Within r2SCAN, rhombohedral NaLi2SbCl6 (R3, No. 146) is found to have a field gradient Vzz (Na) of 0.082 ×10²¹ V/m², a field gradient's asymmetry (Na) of 0.00, a quadrupole coupling size (Na) of 0.207 MHz, a highest NQR line (Na) of 0.103 MHz, a field gradient Vzz (Sb) of -4.41 ×10²¹ V/m² and a field gradient's asymmetry (Sb) of 0.00. orthorhombic Ca3TeO4Br2 (Amm2, No. 38) was studied in r2SCAN, where its energy above hull equals 0.0 meV/atom, its cohesive energy equals 4.71 eV/atom, its density equals 4.10 g/cm³ and its formation energy with spin-orbit coupling equals -2.450 eV/atom. Within r2SCAN, the (101) surface of orthorhombic YSc (Pmma, No. 51) (Y-terminated, with Y beneath and, on the other side, Sc-terminated, with Sc beneath) is found to have a mean surface energy of 1.22 J/m² and a mean tensile surface stress averaged over directions of 0.7 N/m. SrB5O7F3 (Cmc21) was studied in r2SCAN, where its electron effective mass equals 0.62 m_e. Within r2SCAN+rVV10 shifted to the HSE06 gap, hexagonal SnBr2 (P63/m, No. 176) is found to have a refractive index at long wavelengths of 2.35, an electronic permittivity of 5.50, a refractive index at 589 nm of 2.49, a birefringence at long wavelengths of 0.107, a birefringence at 589 nm of 0.126 and a Abbe number of 12. The (100) surface of RhNiP (P4/nmm) (3.5 Å film) was studied in r2SCAN+rVV10, where its theoretical band gap equals 0.00 eV. Within HSE06, tetragonal Tl3UF8 (I4/mmm, No. 139) is found to have a sizes of the largest moments within atomic spheres (U) of 0.88 μB. Within r2SCAN, tetragonal Pd8Al21 (I41/a, No. 88) is found to have a theoretical band gap of 0.00 eV. rhombohedral NaLi2As (R3m, No. 160) was studied in r2SCAN (remark: doubtful), where its hole mass (harmonic mean over directions) equals 0.384 m_e. Within r2SCAN, orthorhombic Sc4AlSnN (Cmcm, No. 63) is found to have an absorption of a small sphere in water (400 to 700 nm) of 17 μm²/μm³ and an absorption of a small sphere in water (700 to 1350 nm) of 4.7 μm²/μm³. Within r2SCAN, tetragonal PdAuSb (I4mm, No. 107) is found to have a plasma frequency of 6.73 eV, a rms Fermi velocity of 9.55 ×10⁵ m/s, a resistivity times mean free path of 10.8 ×10⁻¹⁶ Ω m², a lowest plasma frequency of 6.01 eV, a highest plasma frequency of 7.07 eV and a resistivity times mean free path along best axis of 10.1 ×10⁻¹⁶ Ω m². BaAu2Sn (R-3m) was studied in r2SCAN, where its formation energy equals -0.61 eV/atom. tetragonal NiPd4Cu (P4/mmm, No. 123) was studied in r2SCAN, where its mean Bader basin volume (Ni) equals 10.5 Å³, its mean Bader basin volume (Pd) equals 15.2 Å³ and its mean Bader basin volume (Cu) equals 11.0 Å³. The (11-22) surface of MnCo5Ge3 (P63/mcm) was studied in r2SCAN, where its work function equals 4.54 eV. Within r2SCAN, monoclinic Ba2Ir3O8 (C2/m, No. 12) (+2.4% biaxial strain in the (001) plane, other dimensions held) is found to have an energy relative to the unstrained cell of 12.81 meV/atom and a mean in-plane stress, positive in tension of 5.716 GPa. tetragonal YAuGa3 (I-4m2, No. 119) was studied in r2SCAN, where its interband ε2 (0.5 eV) equals 15, its interband ε2 (0.75 eV) equals 45, its interband ε2 (1 eV) equals 36, its interband ε2 (1.25 eV) equals 39, its interband ε2 (1.5 eV) equals 33 and its interband ε2 (2 eV) equals 22. Within r2SCAN+rVV10, melt-quenched amorphous Se0.37S0.29Ge0.18In0.16 (remark: a learned potential made the glass) is found to have a harmonic heat capacity (500 K) of 0.346 J/(g K) and a harmonic heat capacity (600 K) of 0.349 J/(g K). ScIr3Te2 (P-3m1) was studied in r2SCAN+D4, where its volume equals 19.4 Å³/atom. Within r2SCAN+rVV10, tetragonal KTl2VSe4 (I-42m, No. 121) is found to have a formation energy of -0.83 eV/atom. Within PET-MAD-S 1.6 (machine-learned potential), monoclinic In2CuAg (Pm, No. 6) is found to have a lowest optical phonon at the zone centre (negative if imaginary) of 59.95 cm⁻¹. hexagonal Sr5V3O12Br (P63/m, No. 176) was studied in r2SCAN, where its rms displacement at 298 K (Sr, c) equals 0.084 Å, its rms displacement at 298 K (Sr, perpendicular to c) equals 0.108 Å, its rms displacement at 298 K (V, c) equals 0.082 Å, its rms displacement at 298 K (V, perpendicular to c) equals 0.086 Å, its rms displacement at 298 K (O, c) equals 0.112 Å and its rms displacement at 298 K (O, perpendicular to c) equals 0.129 Å. monoclinic K2Ag2HgCl6 (C2/m, No. 12) was studied in r2SCAN+rVV10 shifted to the HSE06 gap, where its onset of direct absorption at 1 per μm equals 3.63 eV, its theoretical onset above band gap equals 0.38 eV, its onset of direct absorption at 10 per μm equals 3.88 eV, its direct absorption at 589 nm equals 0.00 per μm and its efficiency of an ideal solar cell 0.5 μm thick by direct absorption equals 0.8 %. trigonal BaCo2F6 (P-31m, No. 162) was studied in HSE12 (remark: doubtful: the run may have ended in a false, metastable or unconverged electronic or spin state), where its theoretical band gap equals 3.00 eV. hexagonal RbPbBi (P63mc, No. 186) was studied in PBEsol+D3(BJ) (remark: doubtful: the gap is so narrow that the bands may be crossed or inverted), where its theoretical band gap equals 0.13 eV.